DFT results

Mg$_2$Be$_2$TiN$_4$ in R$\bar{3}$m, no. 166 | r²SCAN | net moment 0.00 μB/formula unit
lead manganese tungstate in Fm$\bar{3}$m, no. 225 | r²SCAN (remark: other calculations of this phase find no net moment) | net moment 5.00 μB/formula unit
Bi$_4$SiTe$_7$ in P$\bar{3}$m1, no. 164 | r²SCAN+rVV10 | net moment 0.00 μB/formula unit
Fe2Tl2As in Fmm2 | GGA-PBE | net moment 0.00 μB/formula unit
Na$_2$MnTiS$_4$ in P2/m, no. 10 | r²SCAN (remark: the magnetic order is undecided) | net moment 5.00 μB/formula unit
Li$_2$RaZn$_2$O$_4$ in C2/m, no. 12 | GGA-PBEsol | net moment 0.00 μB/formula unit
Cs$_2$NaFeI$_6$ in P$\bar{3}$m1, no. 164 | r²SCAN+SOC (remark: another spin order may be lower) | net moment 4.95 μB/formula unit
Mg$_3$MoN$_4$ in Pmn2$_1$, no. 31 | r²SCAN+rVV10 | net moment 0.00 μB/formula unit